Computed values

Nb3GaC [Cmcm], (130) facet, top layer Ga, then Nb / r²SCAN / surface energy 2.18 J/m²